First-principles data

With r²SCAN, we obtain for SrPtAl in P-6m2 a magnetic moment per atom of 0.00 μB per atom.